Calculated properties

Q: What does r²SCAN give for RaCuScS$_3$ in Cmcm?
A: The field gradient Vzz (Ra) is 18.3 ×10²¹ V/m², the field gradient's asymmetry (Ra) is 0.46, the field gradient Vzz (Cu) is -0.74 ×10²¹ V/m², the field gradient's asymmetry (Cu) is 0.14, the quadrupole coupling size (Cu) is 3.92 MHz and the highest NQR line (Cu) is 1.97 MHz.